DFT results

According to r²SCAN, orthorhombic Mg$_{2}$RhIn$_{5}$(130) surface (space group Cmcm, No. 63) has a surface energy σ of 0.6 J m⁻².
At the HISS level, trigonal Fe$_{7}$InAl$_{4}$ (space group P-3m1, No. 164) shows a theoretical band gap of 0.0 eV.
At the r²SCAN level, hexagonal Ti$_{5}$PtSb$_{3}$ (space group P6$_{3}$/mcm, No. 193) shows a N(E$_{F}$) including spin-orbit coupling of 0.60 per eV per atom.
At the PBEsol level, monoclinic TiV$_{5}$ (space group C2/m, No. 12) shows a magnetic moment of 0.0 μB per atom.
At the PBEsol level, rhombohedral HgGeCl$_{6}$ (space group R-3, No. 148) shows a compression modulus of 26 GPa.
At the optPBE-vdW level, hexagonal TaIrGe (space group P-62m, No. 189) shows an atomic volume of 16 A^3/atom.
At the r²SCAN+rVV10 with HSE06 band edges level, nitrogen substituting for selenium in monoclinic Si$_{2}$Se$_{3}$S (space group Cm, No. 8) (2a position with (x, y, z) = (0.37, 0, 0.09)) (remark: further charges may be stable) shows a zero-phonon line for electron capture in charge state 0 of 1.60 eV, a lattice relaxation energy for electron capture by the 0 charge state of 0.67 eV, a ⟨ħω⟩ (e⁻ capture, initial q = 0) of 50 meV, a classical electron capture barrier ΔE$_{b}$ (initial charge 0) of 0.32 eV, a vertical emission energy for radiative electron capture by the 0 state of 0.92 eV and a FWHM at room temperature of the luminescence from electron capture by a centre of charge 0 of 0.50 eV.
At the HSE06 + spin-orbit coupling level, mobile electrons in orthorhombic Cu$_{2}$MoO$_{4}$ (space group Fddd, No. 70) shows a Seebeck coefficient at room temperature and a carrier concentration of 1e+18 cm⁻³ of -696 μV/K, a Seebeck coefficient at room temperature and a carrier concentration of 1e+19 cm⁻³ of -498 μV/K, a Seebeck coefficient at room temperature and a carrier concentration of 1e+20 cm⁻³ of -301 μV/K and a Seebeck coefficient at room temperature and a carrier concentration of 1e+21 cm⁻³ of -121 μV/K.
At the r²SCAN shifted to the HSE06 gap level, rhombohedral SrAm$_{2}$(PO$_{4}$)$_{2}$ (space group R-3m, No. 166) shows a long-wavelength index of refraction of 1.97, an optical permittivity ε$_{opt}$ of 3.90, a refractive index at a wavelength of 589 nm of 2.08, a long-wavelength birefringence of 0.070, a Δn at 589 nm of 0.128 and a direct optical absorption onset E$_{onset}$ at 1 μm⁻¹ of 2.81 eV.
According to r²SCAN+rVV10, monoclinic U$_{2}$O$_{3}$Cl$_{4}$ (space group C2/m, No. 12) has a U-site μ$_{spin}$ magnitude (incl. SOC) of 0.82 Bohr magnetons.
According to r²SCAN+rVV10, Pr$_{2}$O$_{2}$S(01-11) covered by CrB(111) has a closest atomic contact across the interface of 1.97 Å and an interface dipole barrier of 1.75 eV.
At the r²SCAN level, hexagonal CaNiSi$_{2}$ (space group P6$_{3}$/mmc, No. 194) shows an interband contribution to ε$_{2}$ at 3 eV of 9.6 and an interband contribution to ε$_{2}$ at 5 eV of 9.2.